DFT results

Calculations on interstitial Y in γ-Y2Si2O7 (P21/c) with r²SCAN with HSE06 band edges (remark: further charges may be stable) yield a zero phonon line (hole capture at charge +2) of 4.03 eV, a relaxation energy (hole capture at charge +2) of 1.31 eV, a mean phonon energy (hole capture at charge +2) of 57 meV, a classical barrier to nonradiative capture (hole capture at charge +2) of 1.40 eV, an emission peak if radiative (hole capture at charge +2) of 2.72 eV and an emission width at 300 K (hole capture at charge +2) of 0.72 eV.
Calculations on a selenium-on-sulfur substitution in SrS2 (I4/mcm, tetragonal) with r²SCAN with HSE06 band edges yield a zero phonon line (hole capture at charge -1) of 1.96 eV, a relaxation energy (hole capture at charge -1) of 1.09 eV, a mean phonon energy (hole capture at charge -1) of 25 meV, a lower bound on the Huang Rhys factor (hole capture at charge -1) of 43.9, a classical barrier to nonradiative capture (hole capture at charge -1) of 0.17 eV and an emission peak if radiative (hole capture at charge -1) of 0.87 eV.